Computed values

We ran r2SCAN+rVV10 on trigonal Sr<sub>9</sub>In<sub>3</sub>O<sub>2</sub> (P-3m1) and found that its DFT (r2SCAN+rVV10) work of adhesion to the magnesium (0001) surface is 1.30 J/m², its excess energy per unit area of the interface with magnesium (0001) at the r²SCAN+rVV10 level is 0.11 J/m² and its wetting ratio W<sub>ad</sub>/2γ with Mg(0001) (r²SCAN+rVV10) is 0.92.

We ran r2SCAN+rVV10 on monoclinic Hf<sub>2</sub>NiGa<sub>3</sub> (Cm) and found that its DFT (r2SCAN+rVV10) work of adhesion to the magnesium (0001) surface is 2.20 J/m² and its wetting ratio W<sub>ad</sub>/2γ with Mg(0001) (r²SCAN+rVV10) is 1.551.